Calculated properties

Crystal, Symmetry, Functional, Result
K2AlCl4F, P4/mmm, r²SCAN+rVV10, Al–F nearest-neighbor distance 1.88 Å; Al–Cl nearest-neighbor distance 2.31 Å; K–Cl nearest-neighbor distance 3.16 Å
Pd3Pt2Au intermetallic, P4/mmm, r2SCAN, Pd–Pt nearest-neighbor distance 2.76 Å; nearest-neighbour Au–Au distance 2.79 Å
Ta10Ge6B, P-31m, r2SCAN, Ta–B nearest-neighbor distance 2.28 Å; Ta–Ge nearest-neighbor distance 2.65 Å; nearest-neighbour Ta–Ta distance 2.65 Å
La3InAl2 intermetallic, P-3m1, r2SCAN, La–Al nearest-neighbor distance 3.27 Å; La–In nearest-neighbor distance 3.35 Å
ordered Na0.5Li0.5GdF4, Cmcm, r2SCAN, Li–F nearest-neighbor distance 1.92 Å; Gd–F nearest-neighbor distance 2.23 Å; Na–F nearest-neighbor distance 2.24 Å
chromium platinum boride (Cr3PtB3), Cmcm, r2SCAN, nearest-neighbour B–B distance 1.74 Å; Pt–B nearest-neighbor distance 2.18 Å; Cr–B nearest-neighbor distance 2.24 Å
Rb10O3Br4, I4/mmm, r²SCAN+rVV10, Rb–O nearest-neighbor distance 2.62 Å; Rb–Br nearest-neighbor distance 3.49 Å
C6H7N3O, C2/c, r²SCAN+rVV10, H–O nearest-neighbor distance 1.00 Å; H–N nearest-neighbor distance 1.01 Å; C–H nearest-neighbor distance 1.08 Å; C–N nearest-neighbor distance 1.30 Å